DFT results

Task: estimate the PET-OMAD-S (machine-learned potential) result for Ag₂Cd₂InGa (Pm) (+3.6% biaxial strain parallel to (001)).
Answer: mean atomic volume 20.0 Å³ per atom

Q: What does DFT (r2SCAN) give for Cs₂ZnH₄ (Pnma)?
A: The mean atomic volume is 21.4 Å³ per atom.